{"formula": "Co₄PtNi₄", "sg": "I4/mmm", "case": "-1.2% uniaxial strain along [100]", "xc": "PBEsol+DMFT", "electronic heat capacity coefficient γ [mJ/(mol K²)]": 209.70}
{"formula": "4H-SiC", "sg": "P63mc", "case": "at 7.5 GPa", "measured": "SiC (4H, P63mc) at ambient pressure: linear thermal expansion coefficient 4 10⁻⁶/K, linear thermal expansion coefficient 4.2 10⁻⁶/K (in the basal plane), linear thermal expansion coefficient 4.68 10⁻⁶/K (along c), heat capacity 27.6 J/(mol K) (298 K); SiC (phase not stated) at ambient pressure: Grüneisen parameter 0.76 (300 K)", "xc": "r2SCAN meta-GGA", "lowest optical phonon at the zone centre (negative if imaginary) [cm⁻¹]": 200.6, "mean linear thermal expansion coefficient at 300 K [10⁻⁶/K]": 1.891, "thermal expansion coefficient across the c axis at 300 K [10⁻⁶/K]": 1.853, "thermal expansion coefficient along the c axis at 300 K [10⁻⁶/K]": 1.967, "mean Grüneisen parameter at 300 K": 0.679, "heat capacity at constant pressure at 300 K [J/(mol K)]": 25.82}
{"formula": "EuMnCoGe₂", "sg": "I4̄m2", "xc": "r2SCAN meta-GGA", "energy above hull [meV/atom]": 28, "cohesive energy [eV/atom]": 4.06, "states at Fermi level [per eV per atom]": 0.55, "unenhanced Sommerfeld coefficient [mJ/(mol K²)]": 6.50, "density [g/cm³]": 7.59}
{"formula": "Zr₂Pd₃Zn₂", "sg": "C2/m", "xc": "r2SCAN meta-GGA", "energy above hull [meV/atom]": 74, "cohesive energy [eV/atom]": 4.39, "states at Fermi level [per eV per atom]": 0.57, "unenhanced Sommerfeld coefficient [mJ/(mol K²)]": 9.31, "density [g/cm³]": 8.82}
{"formula": "Ti₄NiPd", "sg": "P4/mmm", "xc": "r2SCAN meta-GGA", "energy above hull [meV/atom]": 2, "cohesive energy [eV/atom]": 4.95, "states at Fermi level [per eV per atom]": 0.62, "unenhanced Sommerfeld coefficient [mJ/(mol K²)]": 8.82, "density [g/cm³]": 6.50}
{"formula": "La₃YS₄", "sg": "Cmmm", "xc": "r2SCAN meta-GGA", "energy above hull [meV/atom]": 11, "cohesive energy [eV/atom]": 5.85, "states at Fermi level [per eV per atom]": 0.54, "unenhanced Sommerfeld coefficient [mJ/(mol K²)]": 10.16, "density [g/cm³]": 5.39}
{"formula": "Sc₂Te₃", "sg": "Immm", "xc": "DFT (PBEsol)", "lowest optical phonon at the zone centre (negative if imaginary) [cm⁻¹]": 53.47, "heat capacity at constant pressure at 300 K [J/(mol K)]": 121.70, "entropy at 298.15 K [J/(mol K)]": 203.50}
{"formula": "TiAg₃", "sg": "P6₃/mmc", "case": "-1% biaxial strain in the (0001) plane", "xc": "PBEsol+DMFT", "electronic heat capacity coefficient γ [mJ/(mol K²)]": 19.004}